DFT results

r2SCAN run on orthorhombic La₆IrAg₅ intermetallic (Cmmm, No. 65) finished: mean Bader charge (La) = 1.32 e, mean Bader charge (Ir) = -2.11 e, mean Bader charge (Ag) = -1.16 e
r2SCAN run on Zr2GaC (R3m) finished: mean Bader charge (Zr) = 1.61 e, mean Bader charge (Ga) = -1.03 e, mean Bader charge (C) = -2.19 e
r2SCAN run on NbCrMnAl (F-43m) finished: mean Bader charge (Nb) = 0.45 e, mean Bader charge (Cr) = -0.27 e, mean Bader charge (Mn) = -0.95 e, mean Bader charge (Al) = 0.77 e
r2SCAN run on hexagonal Pa₃Ru₂RhGa₃ intermetallic (P6̄2m, No. 189) finished: mean Bader charge (Pa) = 1.43 e, mean Bader charge (Ru) = -1.35 e, mean Bader charge (Rh) = -1.24 e, mean Bader charge (Ga) = -0.12 e
r2SCAN run on triclinic NaPbP₃O₉ (P1̄, No. 2) finished: mean Bader charge (Na) = 0.90 e, mean Bader charge (Pb) = 1.59 e, mean Bader charge (P) = 3.87 e, mean Bader charge (O) = -1.57 e
r2SCAN run on hexagonal Ca₃Sn intermetallic (P6₃/m, No. 176) finished: mean Bader charge (Ca) = 1.15 e, mean Bader charge (Sn) = -2.73 e
r2SCAN run on Gd2TiO5 (Pnma) finished: mean Bader charge (Gd) = 2.18 e, mean Bader charge (Ti) = 2.27 e, mean Bader charge (O) = -1.33 e
r2SCAN run on orthorhombic strontium gallium nitride (Sr₃Ga₂N₄) (Pnna, No. 52) finished: mean Bader charge (Sr) = 1.46 e, mean Bader charge (Ga) = 1.43 e, mean Bader charge (N) = -1.81 e
r²SCAN+U run on monoclinic vanadyl difluoride (VOF₂) (Cc, No. 9) finished: mean Bader charge (V) = 2.28 e, mean Bader charge (O) = -0.86 e, mean Bader charge (F) = -0.71 e
r²SCAN+rVV10 run on orthorhombic indium telluride (InTe₂) (Cmcm, No. 63) finished: mean Bader charge (In) = 0.87 e, mean Bader charge (Te) = -0.44 e
r²SCAN+U run on monoclinic lanthanum aluminum titanium oxide (La₃Al₂TiO₉) (C2/m, No. 12) finished: mean Bader charge (La) = 2.14 e, mean Bader charge (Al) = 2.59 e, mean Bader charge (Ti) = 2.05 e, mean Bader charge (O) = -1.52 e
r²SCAN+rVV10 run on monoclinic potassium niobium bromide (K₂Nb₃Br₉) (C2/m, No. 12) finished: mean Bader charge (K) = 0.85 e, mean Bader charge (Nb) = 1.24 e, mean Bader charge (Br) = -0.60 e
r²SCAN+U run on rhombohedral SrCo₃(CO₃)₄ (R3, No. 146) finished: mean Bader charge (Sr) = 1.68 e, mean Bader charge (Co) = 1.51 e, mean Bader charge (C) = 2.38 e, mean Bader charge (O) = -1.31 e
r²SCAN+U+rVV10 run on triclinic CuSO₄·5H₂O (P1̄, No. 2) finished: mean Bader charge (Cu) = 1.37 e, mean Bader charge (H) = 0.65 e, mean Bader charge (S) = 4.06 e, mean Bader charge (O) = -1.32 e
r2SCAN run on Sc4Rh7Si6 (Im-3m) finished: mean Bader charge (Sc) = 1.67 e, mean Bader charge (Rh) = -1.04 e, mean Bader charge (Si) = 0.10 e
r²SCAN+rVV10 run on monoclinic AlSb₂S₄Br (C2/m, No. 12) finished: mean Bader charge (Al) = 2.35 e, mean Bader charge (Sb) = 1.32 e, mean Bader charge (S) = -1.10 e, mean Bader charge (Br) = -0.60 e
r2SCAN run on LaYAu3 (Cmcm) finished: mean Bader charge (La) = 1.66 e, mean Bader charge (Y) = 1.77 e, mean Bader charge (Au) = -1.14 e
r2SCAN run on hexagonal HfTa₂ intermetallic (P6₃/mmc, No. 194) finished: mean Bader charge (Hf) = 1.23 e, mean Bader charge (Ta) = -0.61 e
r2SCAN run on cubic TaFeRhGa intermetallic (F4̄3m, No. 216) finished: mean Bader charge (Ta) = 1.23 e, mean Bader charge (Fe) = -0.20 e, mean Bader charge (Rh) = -1.18 e, mean Bader charge (Ga) = 0.15 e
r2SCAN run on tetragonal Sc₆NiRu intermetallic (I4/mmm, No. 139) finished: mean Bader charge (Sc) = 0.79 e, mean Bader charge (Ni) = -1.85 e, mean Bader charge (Ru) = -2.62 e
r2SCAN run on orthorhombic strontium palladium silicide (Sr₃Pd₄Si₄) (Immm, No. 71) finished: mean Bader charge (Sr) = 1.40 e, mean Bader charge (Pd) = -0.93 e, mean Bader charge (Si) = -0.13 e
r2SCAN run on Li2PO2N (Cmc21) finished: mean Bader charge (Li) = 0.90 e, mean Bader charge (P) = 3.76 e, mean Bader charge (O) = -1.64 e, mean Bader charge (N) = -2.27 e
r²SCAN+rVV10 run on monoclinic platinum pentafluoride (PtF₅) (C2/c, No. 15) finished: mean Bader charge (Pt) = 2.30 e, mean Bader charge (F) = -0.46 e
r2SCAN run on hexagonal NbNiCu intermetallic (P6/mmm, No. 191) finished: mean Bader charge (Nb) = 0.96 e, mean Bader charge (Ni) = -0.53 e, mean Bader charge (Cu) = -0.43 e
r2SCAN run on Zr6CrTe2 (P-62m) finished: mean Bader charge (Zr) = 0.84 e, mean Bader charge (Cr) = -1.64 e, mean Bader charge (Te) = -1.70 e
r2SCAN run on orthorhombic yttrium tantalum oxide (YTa₃O₉) (Pnma, No. 62) finished: mean Bader charge (Y) = 2.32 e, mean Bader charge (Ta) = 3.05 e, mean Bader charge (O) = -1.27 e
r2SCAN run on Li2HP3O9 (P1) finished: mean Bader charge (Li) = 0.92 e, mean Bader charge (H) = 0.68 e, mean Bader charge (P) = 3.87 e, mean Bader charge (O) = -1.57 e
r2SCAN run on orthorhombic BaW₂O₆(TeO₃) (Pnma, No. 62) finished: mean Bader charge (Ba) = 1.70 e, mean Bader charge (W) = 3.10 e, mean Bader charge (Te) = 2.45 e, mean Bader charge (O) = -1.15 e
r2SCAN run on tetragonal ordered Hf₃In₀.₅Al₀.₅ (P4/mmm, No. 123) finished: mean Bader charge (Hf) = 0.37 e, mean Bader charge (In) = -1.28 e, mean Bader charge (Al) = -0.92 e
r²SCAN+rVV10 run on monoclinic potassium barium iodide (K₅BaI₆) (C2/m, No. 12) finished: mean Bader charge (K) = 0.81 e, mean Bader charge (Ba) = 1.31 e, mean Bader charge (I) = -0.89 e
r2SCAN run on orthorhombic lanthanum gold silicide (La₂Au₂Si₃) (Cmcm, No. 63) finished: mean Bader charge (La) = 1.49 e, mean Bader charge (Au) = -0.83 e, mean Bader charge (Si) = -0.44 e
r2SCAN run on NbMn2P12 (C2/c) finished: mean Bader charge (Nb) = 1.47 e, mean Bader charge (Mn) = 0.55 e, mean Bader charge (P) = -0.21 e